{"compound": "In2Zr6N", "space_group": "P4/mmm", "method": "r2SCAN meta-GGA", "density of states within about 0.2 eV of the Fermi level [states/eV per atom]": 0.929}
{"compound": "indium(I) sulfide", "space_group": "P-3m1", "method": "r2SCAN+D3(BJ)", "density of states within about 0.2 eV of the Fermi level [states/eV per atom]": 0.287, "mean Fermi velocity [10⁵ m/s]": 8.270}
{"compound": "Bi2TiSb", "space_group": "Cmc21", "method": "DFT (PBEsol)", "density of states within about 0.2 eV of the Fermi level [states/eV per atom]": 0.562, "shear modulus (Hill average) [GPa]": 39.28, "Young's modulus (Hill average) [GPa]": 99.83, "Poisson's ratio (Hill average)": 0.271, "longitudinal speed of sound in a polycrystal [km/s]": 3.542, "transverse speed of sound in a polycrystal [km/s]": 1.986}
{"compound": "Pt2Nb", "space_group": "Fd-3m", "method": "revTPSS", "density of states within about 0.2 eV of the Fermi level [states/eV per atom]": 1.145}
{"compound": "Zr2GaC", "space_group": "R-3m", "method": "HSEsol", "density of states within about 0.2 eV of the Fermi level [states/eV per atom]": 0.271, "mean Fermi velocity [10⁵ m/s]": 6.356}
{"compound": "AlZnV4C2", "space_group": "P-6m2", "system": "+1% uniaxial strain along [1-100]", "method": "r2SCAN meta-GGA", "density of states within about 0.2 eV of the Fermi level [states/eV per atom]": 0.588, "energy relative to the unstrained cell [meV/atom]": 1.051, "uniaxial stress, positive in tension [GPa]": 2.992}
{"compound": "AgZnTe2", "space_group": "I-42d", "system": "(110) surface, 4.4 Å film", "method": "DFT (PBEsol)", "density of states within about 0.2 eV of the Fermi level [states/eV per atom]": 1.031}
{"compound": "SnCa3 (10-10)", "space_group": "P63/mmc", "system": "12.3 Å film", "method": "DFT (PBEsol)", "density of states within about 0.2 eV of the Fermi level [states/eV per atom]": 0.540}
{"compound": "La3PS2", "space_group": "Immm", "method": "r2SCAN meta-GGA", "density of states within about 0.2 eV of the Fermi level [states/eV per atom]": 0.425, "shear modulus (Hill average) [GPa]": 45.91, "Young's modulus (Hill average) [GPa]": 115.8, "Poisson's ratio (Hill average)": 0.262, "longitudinal speed of sound in a polycrystal [km/s]": 5.141, "transverse speed of sound in a polycrystal [km/s]": 2.921}
{"compound": "C40 VSi2", "space_group": "P6222", "system": "+0.5% biaxial strain in the (11-20) plane", "method": "optB88-vdW", "density of states within about 0.2 eV of the Fermi level [states/eV per atom]": 0.579}
{"compound": "A15 niobium-germanium", "system": "+3% uniaxial strain along [001]", "method": "MS2", "density of states within about 0.2 eV of the Fermi level [states/eV per atom]": 1.104}
{"compound": "Ru6Rh", "space_group": "R-3m", "method": "r2SCAN meta-GGA", "density of states within about 0.2 eV of the Fermi level [states/eV per atom]": 1.041}
{"compound": "GaNi5Se2", "space_group": "I4/mmm", "system": "-3% biaxial strain in the (001) plane", "method": "r2SCAN meta-GGA", "density of states within about 0.2 eV of the Fermi level [states/eV per atom]": 0.452}
{"compound": "Sn2Pb2ZnTe5", "space_group": "R3m", "method": "DFT (PBEsol)", "density of states within about 0.2 eV of the Fermi level [states/eV per atom]": 0.129}
{"compound": "Ta3Ga4", "space_group": "Immm", "method": "DFT (PBEsol)", "density of states within about 0.2 eV of the Fermi level [states/eV per atom]": 0.507}
{"compound": "AuCuBa2", "space_group": "R3m", "method": "HSE06 hybrid DFT", "density of states within about 0.2 eV of the Fermi level [states/eV per atom]": 0.528, "mean Fermi velocity [10⁵ m/s]": 4.292}
{"compound": "GaLaSi", "space_group": "I41md", "method": "DFT (PBEsol)", "density of states within about 0.2 eV of the Fermi level [states/eV per atom]": 0.275}
{"compound": "GeSn3", "space_group": "I-42d", "method": "DFT-LDA", "density of states within about 0.2 eV of the Fermi level [states/eV per atom]": 0.023}
{"compound": "Sc2P", "space_group": "P4/nmm", "system": "on the lattice of Sc2As", "method": "r2SCAN+rVV10", "density of states within about 0.2 eV of the Fermi level [states/eV per atom]": 0.768}
{"compound": "Pd2Si3", "space_group": "P63/mmc", "system": "on the lattice of Ni2Si3", "method": "DFT (PBEsol)", "density of states within about 0.2 eV of the Fermi level [states/eV per atom]": 0.216}
{"compound": "Ni7Mo", "space_group": "P-6m2", "system": "-0.5% biaxial strain in the (0001) plane", "method": "DFT (PBEsol)", "density of states within about 0.2 eV of the Fermi level [states/eV per atom]": 1.146, "energy relative to the unstrained cell [meV/atom]": 0.887, "mean in-plane stress, positive in tension [GPa]": -2.377}
{"compound": "Sn2Ge3Se2Te3", "space_group": "R-3m", "method": "r2SCAN meta-GGA", "density of states within about 0.2 eV of the Fermi level [states/eV per atom]": 0.040}
{"compound": "TlZn7Ba2", "space_group": "P-4m2", "method": "r2SCAN meta-GGA", "density of states within about 0.2 eV of the Fermi level [states/eV per atom]": 0.616}
{"compound": "Ni3Co4Ag", "space_group": "P3m1", "method": "r2SCAN meta-GGA", "density of states within about 0.2 eV of the Fermi level [states/eV per atom]": 0.923, "spin polarisation near the Fermi level [%]": -69.75, "shear modulus (Hill average) [GPa]": 74.04, "Young's modulus (Hill average) [GPa]": 196.5, "elastic constant C11 [GPa]": 321.0, "elastic constant C12 [GPa]": 156.9}
{"compound": "NbTa4C4 (001)", "space_group": "I4/m", "system": "8.9 Å film", "method": "HISS+SOC", "remark": "doubtful", "density of states within about 0.2 eV of the Fermi level [states/eV per atom]": 0.267}
{"compound": "A15 trivanadium silicide", "system": "-3% uniaxial strain along [110]", "method": "AM05", "density of states within about 0.2 eV of the Fermi level [states/eV per atom]": 1.353, "energy relative to the unstrained cell [meV/atom]": 4.246, "uniaxial stress, positive in tension [GPa]": -5.219}
{"compound": "ZnScBa", "space_group": "P4/mmm", "method": "r2SCAN+SOC", "density of states within about 0.2 eV of the Fermi level [states/eV per atom]": 1.343}
{"compound": "Ge2SiC", "space_group": "R-3m", "method": "GFN1-xTB (tight binding)", "density of states within about 0.2 eV of the Fermi level [states/eV per atom]": 0.513}
{"compound": "MoVTa2C4", "space_group": "R3m", "method": "HSE06 hybrid DFT", "density of states within about 0.2 eV of the Fermi level [states/eV per atom]": 0.266}
{"compound": "AlNiPdTi", "space_group": "F-43m", "method": "HSE06 hybrid DFT", "density of states within about 0.2 eV of the Fermi level [states/eV per atom]": 0.638, "mean Fermi velocity [10⁵ m/s]": 3.889}
{"compound": "Y2Co5P2", "space_group": "P4/mmm", "system": "-3% biaxial strain in the (001) plane", "method": "MGGAC", "density of states within about 0.2 eV of the Fermi level [states/eV per atom]": 0.484}
{"compound": "PtCu2Nb", "space_group": "P4/mmm", "system": "on the lattice of NbRu2Pt", "method": "rev-vdW-DF2", "density of states within about 0.2 eV of the Fermi level [states/eV per atom]": 1.460, "mean Fermi velocity [10⁵ m/s]": 2.414}